r²SCAN predicts that rhombohedral Rh4P4Se3S (R3) has a cell volume (hexagonal axes) of 581.4 Å³ and a number of formula units Z of 3.
Stillinger-Weber (force field) predicts that rhombohedral Cd4SSeTe2 (R3m) has a cell volume (hexagonal axes) of 718.3 Å³, a number of formula units Z of 3 and a volume per atom of 29.93 Å³.
SCAN0 gives cubic Be6CdHgS8 (F-43m) a cell volume of 1071 Å³ and a number of formula units Z of 4.
r2SCAN+rVV10 gives tetragonal AgCd2AlS4 (I-42m) a cell volume (Z = 2) of 367.2 Å³ and a volume per atom of 22.95 Å³.